- Ga2Ca2O2Se3 in P-3m1: r2SCAN meta-GGA unit cell volume (9 atoms) 192.2 Å³
- Ba3Si4Te in I4/mcm: r2SCAN meta-GGA cell volume V (Z = 4) 1061 Å³
- ZrAuGa in F-43m: r2SCAN meta-GGA cell volume V (12 atoms) 245.9 Å³
- Ta3W2Pt5 in P4/mmm: MACE-MPA-0 (machine-learned potential) conventional cell volume 160.4 Å³, number of formula units Z 1
- hafnium trihydride (HfH3) in Fm-3m: r2SCAN meta-GGA unit cell volume (16 atoms) 107.8 Å³
- Al4P3N in Pm-3m: LAK unit cell volume (Z = 1) 114.1 Å³
- platinum (Pt) in P63/mmc: DFT (PBEsol) cell volume V 60.21 Å³, number of atoms in the cell 4
- Sn3PbBa2O9 in P4/mmm: DFT (PBE) unit cell volume (15 atoms) 216.2 Å³, volume per atom 14.41 Å³
- SnAl4SiSe2 in I-4: PET-OMat-S (machine-learned potential) cell volume V 412.4 Å³, number of formula units Z 2
- SnPb5Se3S3 in P4/mmm: r2SCAN meta-GGA unit cell volume (12 atoms) 333.1 Å³
- HgBiSb in C2/m: r2SCAN meta-GGA unit cell volume 378.5 Å³, number of atoms in the cell 12
- TaRu3C in Pm-3m: r2SCAN meta-GGA volume of the conventional unit cell (5 atoms) 65.25 Å³, volume per atom 13.05 Å³
- Al2ZnHf in P4/mmm: r2SCAN meta-GGA cell volume 65.36 Å³, number of formula units Z 1
- GaCu2YSr2O7 in Ima2: r2SCAN meta-GGA cell volume V 671.3 Å³, number of atoms in the cell 52
- Hf3Ba2O8 in Cmmm: r2SCANh conventional cell volume 1116 Å³, number of atoms in the cell 78
- Sc2PBi in R-3m: r2SCAN meta-GGA unit cell volume (hexagonal axes, Z = 3) 270.8 Å³
- NbSrH5 in Pnnm: r2SCAN meta-GGA unit cell volume (28 atoms) 311.6 Å³
- spinel zinc manganese oxide: revPBE+D3 unit cell volume 306.3 Å³, number of atoms in the cell 28
- elemental phosphorus (P) in R-3m: DFT-LDA unit-cell volume (hexagonal axes) 524.9 Å³, number of atoms in the cell 24
- B6Sb in R-3m: r2SCAN+rVV10 volume of the unit cell (hexagonal axes) 431.8 Å³, number of atoms in the cell 42, volume per atom 10.28 Å³
- ScPb2NbO6 in Amm2: r2SCAN meta-GGA volume of the conventional unit cell 280.0 Å³, number of atoms in the cell 20
- GaAl5P6 in P31m: DFT (PBE) conventional cell volume 250.4 Å³, number of formula units Z 1, volume per atom 20.86 Å³
- ordered Hf0.5Zr0.5NbSi2 in Pmmm: DFT (PBEsol) unit cell volume 130.5 Å³, number of atoms in the cell 8
- TcTi2 in P4/mmm: r2SCAN meta-GGA volume of the conventional unit cell (Z = 2) 93.90 Å³, volume per atom 15.65 Å³